Calculated properties

Task: estimate the r2SCAN+rVV10 result for Ta2NbPb (space group P4/nmm).
Answer: conventional cell volume (Z = 2) 166.0 Å³

Task: estimate the MACE-MPA-0 (machine-learned potential) result for MnFe2Ni9 (space group P4/mmm).
Answer: conventional cell volume (12 atoms) 135.1 Å³

Q: What does SevenNet-0 (machine-learned potential) give for γ′-Cu3Al?
A: The conventional cell volume (8 atoms) is 99.31 Å³ and the volume per atom is 12.41 Å³.

Q: What does PBEsol give for monoclinic SrCF (space group C2/m)?
A: The conventional cell volume is 207.1 Å³, the number of formula units Z is 4 and the volume per atom is 17.26 Å³.

Q: What does r2SCAN give for Ca7ScF16 (space group Fm-3m)?
A: The conventional cell volume (Z = 4) is 1271 Å³ and the volume per atom is 13.24 Å³.

Q: What does AM05 give for KGaTe2 (space group I-42d)?
A: The conventional cell volume (Z = 4) is 591.3 Å³.

Task: estimate the optB86b-vdW result for InI (space group Cmcm).
Answer: conventional cell volume (Z = 4) 291.9 Å³

Q: What does PBEsol give for hexagonal Ta4ZnGaC2 (space group P-6m2)?
A: The conventional cell volume is 112.5 Å³ and the number of atoms in the cell is 8.

Q: What does HSE06+D3 give for monoclinic Cu2MgSiSe2S2 (space group C2)?
A: The conventional cell volume (16 atoms) is 313.4 Å³ and the volume per atom is 19.59 Å³.

Q: What does r2SCAN give for cubic K2TeCl6?
A: The conventional cell volume (36 atoms) is 1053 Å³.

Q: What does r2SCAN+U give for beta-Ni2As2O7 (space group C2/m)?
A: The conventional cell volume (Z = 2) is 255.6 Å³ and the volume per atom is 11.62 Å³.

Task: estimate the MEAM (force field) result for L12 PdNi3.
Answer: conventional cell volume (Z = 1) 48.41 Å³

Task: estimate the PET-MAD-S 1.6+D3(BJ) (machine-learned potential) result for rhombohedral Sr2OS (space group R-3m).
Answer: conventional cell volume (hexagonal axes, Z = 3) 259.1 Å³

Task: estimate the PET-OMat-S (machine-learned potential) result for scheelite-type BaMoO4 (space group I4_1/a).
Answer: conventional cell volume 418.1 Å³ and number of atoms in the cell 24

Task: estimate the r2SCAN result for monoclinic LaYGa2O6 (space group C2).
Answer: conventional cell volume 2083 Å³ and number of atoms in the cell 160

Q: What does MS-B86bl give for Hf2ZrIr6Pt3 (space group C2/m)?
A: The conventional cell volume (24 atoms) is 366.8 Å³ and the volume per atom is 15.28 Å³.

Q: What does r2SCAN give for orthorhombic NaCuMg3Se4 (space group Pmm2)?
A: The conventional cell volume (18 atoms) is 460.3 Å³.

Q: What does SCAN+rVV10 give for cubic CaH2 (space group Fm-3m)?
A: The conventional cell volume is 157.6 Å³, the number of formula units Z is 4 and the volume per atom is 13.13 Å³.

Task: estimate the PBEsol result for K2Li2TiS4 (space group C222).
Answer: conventional cell volume 422.0 Å³, number of formula units Z 2 and volume per atom 23.44 Å³

Task: estimate the r2SCAN result for tetragonal NaLu2TaO4F4 (space group I-4).
Answer: conventional cell volume (24 atoms) 297.4 Å³

Task: estimate the PET-OMAD-S (machine-learned potential) result for rhombohedral Mg2PI (space group R3m).
Answer: conventional cell volume (hexagonal axes) 288.1 Å³, number of atoms in the cell 12 and volume per atom 24.01 Å³

Task: estimate the r2SCAN result for monoclinic Y4ZnSe2S (space group P2/m).
Answer: conventional cell volume 189.0 Å³ and number of atoms in the cell 8

Q: What does LDA give for trigonal WMoN2 (space group P-3m1) (remark: doubtful: the cells may differ in a second way, such as a distortion that only some of them made, so their differences needn't come from the stated change)?
A: The conventional cell volume is 39.03 Å³ and the number of formula units Z is 1.

Task: estimate the r2SCAN result for Nb8MnReMo2 (space group C2/m).
Answer: conventional cell volume (24 atoms) 399.8 Å³